First-principles data

r2SCAN+rVV10 shifted to the HSE06 gap predicts that hexagonal BiAgSeS in P63mc has a static refractive index n(0) of 3.52, a high-frequency dielectric constant of 12.4, a real part of the complex refractive index at 589 nm of 4.72, a double refraction at long wavelengths of 0.360, a birefringence at 589 nm of 0.780 and a direct absorption onset at α = 1 μm⁻¹ of 1.60 eV. r2SCAN shifted to the HSE06 gap predicts that monoclinic calcium silver vanadium oxide CaAgVO4 in P21/m has a static refractive index n(0) of 1.86, a high-frequency dielectric constant of 3.47, a real part of the complex refractive index at 589 nm of 1.91, a double refraction at long wavelengths of 0.082, a birefringence at 589 nm of 0.097 and a ν_d of 25.